Simulation summary

Formula & Space group & Functional & Result \\
\hline
Cs2NiCrS4 & Fddd & r²SCAN & mean sphere-integrated spin moment per Ni atom 0.31 μ_B; mean sphere-integrated spin moment per Cr atom 0.40 μ_B \\
Sc₃Mn & Cmcm & r²SCAN & mean sphere-integrated spin moment per Mn atom 3.84 μ_B \\